{"formula": "LuO3Pr perovskite", "case": "at 300 K", "xc": "r2SCAN", "phonon frequency below which 50% of the heat is carried [cm^-1]": 48, "phonon frequency below which 90% of the heat is carried [cm^-1]": 222}